r²SCAN+U predicts that a (10-12)-oriented trigonal Mg2VO3 surface in P-3m1 (outermost layer Mg2VO3, subsurface Mg2VO3) has an E_CBM − ESS (lowest unoccupied surface state) of 1.44 eV and a mean of the two principal surface stresses (tension positive) of 3.1 N/m.
r²SCAN+U predicts that cubic YbCu3Fe4O12 in Im-3 has a net spin moment of 0.00 Bohr magnetons per atom.
HSE predicts that Ba4TbSbO8 in Cmmm (remark: 4f levels left out) has a computed Eg^dir of 4.83 eV, a computed Eg (with SOC) of 4.61 eV and a computed direct gap Eg,dir with spin-orbit coupling included of 4.81 eV.
r²SCAN+rVV10 gives cubic Sr4GeP4 in P-43n an average Bader charge of Sr of 1.44 e, an average Bader charge of Ge of 0.51 e and an average Bader charge of P of -1.57 e.
r²SCAN gives NbO in Pm-3m a width of the spectral range with hyperbolic behavior of 0.00 eV, a chroma in the L*a*b* color space of 11, a lightness in CIE L*a*b* colour space of 81, a red–green coordinate a* of -8, a b* value of 7 and a lowest plasma energy Ep over electric-field directions of 5.37 eV.
r²SCAN gives tetragonal RaLa2CoS5 in I4/mcm an electric field gradient Vzz at Co of -4.66 ×10²¹ V/m², an electric field gradient asymmetry η at the cobalt nucleus of 0.00, a magnitude of CQ(Co) of 47.3 MHz and a highest ν_NQR(Co) of 10.1 MHz.
r²SCAN-L gives orthorhombic CaLaRu4P4 in Cmmm a heat of formation of -0.99 eV/atom.
r²SCAN+U predicts that 6H-perovskite Ba3NiIr2O9 has a volume of 13.7 Å3/atom.
r²SCAN + spin-orbit coupling predicts that holes in BaSrTi2O6 in P4/mmm has a thermopower at 300 K for a doping level of 1e+18 cm⁻³ of 726 uV/K, a thermopower at 300 K for a doping level of 1e+19 cm⁻³ of 528 uV/K, a thermopower at 300 K for a doping level of 1e+20 cm⁻³ of 332 uV/K and a thermopower at 300 K for a doping level of 1e+21 cm⁻³ of 152 uV/K.
r²SCAN+U+rVV10 gives tetragonal Tl3FeCl5 in I422 an effective hole mass parallel to the ab plane of 42 m_e.
r²SCAN gives a dilute Mo dopant in α-Ta5Si3 in I4/mcm (remark: it replaces Ta; with a chemical potential of -0.94 eV for the replaced atom) an enthalpy of dissolution of the solute from its elemental form of -0.46 eV.
r²SCAN+rVV10 with HSE06 band edges predicts that the v_Te defect in tetragonal AgInGeTe4 in I-4 has a (2+/0) charge transition level above the VBM of 0.08 eV, a (2+/0) charge transition level below the CBM of 1.27 eV, an acceptor ionization energy (0/-) of 0.79 eV, a (0/-) charge transition level below the CBM of 0.55 eV, a (-/2-) charge transition level above the VBM of 0.90 eV and a (-/2-) charge transition level below the CBM of 0.44 eV.
r²SCAN gives tetragonal MgNb2Ni3 in P4/mmm a lowest zone-center optical phonon frequency (negative if imaginary) of 97.46 cm⁻¹.
r²SCAN+U gives rhombohedral CrVO3 in R3c (remark: the magnetic order is undecided) a largest atomic magnetic moment of 2.39 μB, a spontaneous magnetization of 0.00 T and an energy by which FM order is favored over the best competing order of -28.6 meV per magnetic atom.
r²SCAN+rVV10 predicts that monoclinic NaGeI3 in P21/m has a heat of formation of -0.74 eV/atom.
r²SCAN predicts that tetragonal SrPdCuSn2 in I-4m2 has a magnitude of CQ(Pd) of 16.3 MHz, a highest ν_NQR(Pd) of 4.89 MHz, an electric field gradient Vzz at Cu of 0.17 ×10²¹ V/m², an electric field gradient asymmetry η at the copper nucleus of 0.00, a magnitude of CQ(Cu) of 0.900 MHz and a highest ν_NQR(Cu) of 0.450 MHz.